Calculated properties

r2SCAN+rVV10 gives Pb3O(BO3)F (Pbcm, #57) a vibrational entropy (50 K) of 47.7 J/(mol K), a vibrational entropy (100 K) of 109.8 J/(mol K), a vibrational entropy (200 K) of 202.5 J/(mol K), a vibrational entropy (298 K) of 269.1 J/(mol K), a vibrational entropy (600 K) of 403.2 J/(mol K) and a vibrational entropy (1000 K) of 511.2 J/(mol K).
DFT-r2SCAN predicts that HoHO (holmium hydride oxide) (F-43m, #216) has a vibrational entropy (50 K) of 3.9 J/(mol K), a vibrational entropy (100 K) of 14.4 J/(mol K), a vibrational entropy (200 K) of 34.8 J/(mol K), a vibrational entropy (298 K) of 51.3 J/(mol K), a vibrational entropy (600 K) of 89.1 J/(mol K) and a vibrational entropy (1000 K) of 122.7 J/(mol K).
DFT-r2SCAN gives PuRhAsH (P4/nmm) an energy above hull of 0.0 meV/atom, a cohesive energy of 4.37 eV/atom, a states at Fermi level of 0.53 per eV per atom, an unenhanced Sommerfeld coefficient of 5.00 mJ/(mol K²), a density of 11.59 g/cm³ and a formation energy with spin-orbit coupling of -0.887 eV/atom.
DFT-r2SCAN predicts that La2Co5AlB2 (P4/mbm, #127) has an energy above hull of 228 meV/atom, a cohesive energy of 4.86 eV/atom, a states at Fermi level of 0.28 per eV per atom, an unenhanced Sommerfeld coefficient of 6.7 mJ/(mol K²) and a density of 7.67 g/cm³.
PBEsol+DMFT gives Fe3Sn4 (C2/m) (at 4.5 GPa) an electronic heat capacity coefficient γ of 83.58 mJ/(mol K²).
PBEsol+DMFT gives cubic Laves phase NbCo2 an electronic heat capacity coefficient γ of 14.616 mJ/(mol K²). Experimentally, NbCo2 (Fd-3m) has a Sommerfeld coefficient of 18.9 mJ/(mol K²) (MgCu2 type).
DFT-r2SCAN gives LiCr2S4 (Fd-3m) an energy above hull of 59 meV/atom, a cohesive energy of 3.97 eV/atom, a states at Fermi level of 0.18 per eV per atom, an unenhanced Sommerfeld coefficient of 3.01 mJ/(mol K²) and a density of 3.21 g/cm³.
DFT-r2SCAN gives SrAu5Ga2 (Immm, #71) an energy above hull of 30 meV/atom, a cohesive energy of 3.50 eV/atom, a states at Fermi level of 0.36 per eV per atom, an unenhanced Sommerfeld coefficient of 6.72 mJ/(mol K²), a density of 12.33 g/cm³ and a formation energy with spin-orbit coupling of -0.428 eV/atom.
r2SCAN+rVV10 predicts that Ba2MnSe3 (Pnma) has an isochoric heat capacity (50 K) of 69.0 J/(mol K), an isochoric heat capacity (100 K) of 116.4 J/(mol K), an isochoric heat capacity (200 K) of 139.8 J/(mol K), an isochoric heat capacity (298 K) of 145.2 J/(mol K), an isochoric heat capacity (600 K) of 148.2 J/(mol K) and an isochoric heat capacity (1000 K) of 149.4 J/(mol K).
DFT-r2SCAN gives Ca3AlN3 (P2_1/c, #14) a vibrational entropy (50 K) of 6.3 J/(mol K), a vibrational entropy (100 K) of 29.4 J/(mol K), a vibrational entropy (200 K) of 86.8 J/(mol K), a vibrational entropy (298 K) of 136.5 J/(mol K), a vibrational entropy (600 K) of 242.9 J/(mol K) and a vibrational entropy (1000 K) of 329.0 J/(mol K).
DFT-r2SCAN predicts that YHf2Ga4 (I4/mmm) has an energy above hull of 116 meV/atom, a cohesive energy of 4.59 eV/atom, a states at Fermi level of 0.57 per eV per atom, an unenhanced Sommerfeld coefficient of 9.38 mJ/(mol K²), a density of 8.88 g/cm³ and a formation energy with spin-orbit coupling of -0.561 eV/atom.
DFT-r2SCAN gives Sr2AuGa7 (P-4m2) an energy above hull of 20 meV/atom, a cohesive energy of 3.20 eV/atom, a states at Fermi level of 0.24 per eV per atom, an unenhanced Sommerfeld coefficient of 5.6 mJ/(mol K²), a density of 6.82 g/cm³ and a formation energy with spin-orbit coupling of -0.520 eV/atom.
PBEsol+DMFT predicts that the (110) facet of CoPtNi2Al4 (P4mm, #99) (slab thickness = 4.1 Å) has an electronic heat capacity coefficient γ of 52.888 mJ/(mol K²).
DFT-r2SCAN gives Y6SnAs2S3 (C2/m, #12) an energy above hull of 44 meV/atom, a cohesive energy of 5.42 eV/atom, a states at Fermi level of 0.31 per eV per atom, an unenhanced Sommerfeld coefficient of 8.8 mJ/(mol K²), a density of 5.20 g/cm³ and a formation energy with spin-orbit coupling of -1.875 eV/atom.
PET-OMAD-S (machine-learned potential) predicts that Fe (iron) (Fm-3m, #225) (under an applied pressure of 7.5 GPa) has a mean linear thermal expansion coefficient at 300 K of 10.33 10⁻⁶/K, a mean Grüneisen parameter at 300 K of 2.708, a heat capacity at constant pressure at 300 K of 22.97 J/(mol K) and an entropy at 298.15 K of 23.69 J/(mol K). Measurements on Fe (Im-3m) at ambient pressure find a linear thermal expansion coefficient of 12.2 10⁻⁶/K (298 to 373 K). Measurements on Fe (bcc, Im-3m) at ambient pressure find a Grüneisen parameter of 1.6 (298 K, from expansion, compressibility and heat capacity). Measurements on Fe (α, Im-3m) at ambient pressure find a heat capacity of 25.1 J/(mol K) (298.2 K) and a standard entropy of 27.28 J/(mol K) (298 K).
DFT-r2SCAN predicts that Y5PdIn4 (P4/mmm, #123) has an energy above hull of 46 meV/atom, a cohesive energy of 4.10 eV/atom, a states at Fermi level of 0.54 per eV per atom, an unenhanced Sommerfeld coefficient of 12.8 mJ/(mol K²) and a density of 6.59 g/cm³.
DFT-r2SCAN predicts that CoIr (P-6m2) has an energy above hull of 11 meV/atom, a cohesive energy of 5.91 eV/atom, a states at Fermi level of 0.72 per eV per atom, an unenhanced Sommerfeld coefficient of 3.40 mJ/(mol K²), a density of 16.17 g/cm³ and a formation energy with spin-orbit coupling of 0.001 eV/atom.
PBEsol+DMFT predicts that a sheet of TiF (titanium monofluoride) (R-3m, #166) (4L) has an electronic heat capacity coefficient γ of 1.686 mJ/(mol K²).
r2SCAN+rVV10 gives CoTiTe2 (Cmce, #64) an energy above hull of 72 meV/atom, a cohesive energy of 4.28 eV/atom, a states at Fermi level of 0.21 per eV per atom, an unenhanced Sommerfeld coefficient of 1.96 mJ/(mol K²), a density of 6.63 g/cm³ and a formation energy with spin-orbit coupling of -0.545 eV/atom.
DFT-r2SCAN predicts that MgFe4Rh5 (P4/mmm, #123) has an energy above hull of 5 meV/atom, a cohesive energy of 5.08 eV/atom, a states at Fermi level of 0.44 per eV per atom, an unenhanced Sommerfeld coefficient of 10.3 mJ/(mol K²) and a density of 9.24 g/cm³.
PBEsol+DMFT predicts that Co3AgPd2Sb6 (R-3) has an electronic heat capacity coefficient γ of 26.57 mJ/(mol K²).
r2SCAN+rVV10 gives PdNF (P-1) an energy above hull of 111 meV/atom, a cohesive energy of 3.99 eV/atom, a states at Fermi level of 0.29 per eV per atom, an unenhanced Sommerfeld coefficient of 2.04 mJ/(mol K²) and a density of 5.68 g/cm³.
PBEsol+DMFT at 600 K with a fixed double counting predicts that V2Co3RhGa2 (Pn-3m, #224) (double counting: fixed, bands: pbesol, kelvin: 600) has a magnetic ions' share of the states at the poorer edge of the gap by DMFT, taken as 0 if there is no gap or a wide band sets it of 0.00 % and an electronic heat capacity coefficient by DMFT of 76.8 mJ/(mol K²).
DFT-r2SCAN predicts that CdGePAs (I2_12_12_1, #24) has a lowest optical phonon at the zone centre (negative if imaginary) of 54.10 cm⁻¹, a mean linear thermal expansion coefficient at 300 K of 5.749 10⁻⁶/K, a mean Grüneisen parameter at 300 K of 0.731, a heat capacity at constant pressure at 300 K of 92.00 J/(mol K) and an entropy at 298.15 K of 133.52 J/(mol K).
r2SCAN+rVV10 predicts that amorphous Si91B9 oxynitride with 90% N (remark: a learned potential made the glass) has a vibrational entropy at 300 K of 1.186 k_B per atom and a zero-point energy of 114 meV/atom.
DFT-r2SCAN predicts that Mn4Au2CN (P-3m1, #164) has an energy above hull of 122 meV/atom, a cohesive energy of 4.30 eV/atom, a states at Fermi level of 0.33 per eV per atom, an unenhanced Sommerfeld coefficient of 6.16 mJ/(mol K²), a density of 10.39 g/cm³ and a formation energy with spin-orbit coupling of -0.286 eV/atom.
PET-OMAD-S (machine-learned potential) predicts that ordered Ge0.2Si0.8C (I-4, #82) has a lowest optical phonon at the zone centre (negative if imaginary) of 272.5 cm⁻¹, a mean linear thermal expansion coefficient at 300 K of 2.659 10⁻⁶/K, a mean Grüneisen parameter at 300 K of 0.735, a heat capacity at constant pressure at 300 K of 28.66 J/(mol K) and an entropy at 298.15 K of 19.556 J/(mol K).
DFT-r2SCAN gives Pr3WO6(BO3) (P63) a vibrational entropy (50 K) of 21 J/(mol K), a vibrational entropy (100 K) of 76 J/(mol K), a vibrational entropy (200 K) of 186 J/(mol K), a vibrational entropy (298 K) of 279 J/(mol K), a vibrational entropy (600 K) of 480 J/(mol K) and a vibrational entropy (1000 K) of 647 J/(mol K).
r2SCAN+rVV10, harmonic, at constant volume gives MoTeSe (Pnma, #62) a harmonic heat capacity at 298 K by r2SCAN of 69.6 J/(mol K).
DFT-r2SCAN gives amorphous Ni61Si23Mg16 (remark: a learned potential made the glass) a states at Fermi level of 0.54 per eV per atom and a bare Sommerfeld coefficient of 1.6 ×10⁻⁴ k_B/K per atom.
r2SCAN+rVV10 predicts that Sn4SbAsTe2 (P2/m, #10) has an energy above hull of 45 meV/atom, a cohesive energy of 3.22 eV/atom, a states at Fermi level of 0.56 per eV per atom, an unenhanced Sommerfeld coefficient of 10.56 mJ/(mol K²), a density of 6.77 g/cm³ and a formation energy with spin-orbit coupling of -0.119 eV/atom.
r2SCAN+rVV10 gives La4RhSe3 (Cmmm, #65) an energy above hull of 44 meV/atom, a cohesive energy of 5.71 eV/atom, a states at Fermi level of 0.69 per eV per atom, an unenhanced Sommerfeld coefficient of 12.96 mJ/(mol K²) and a density of 6.62 g/cm³.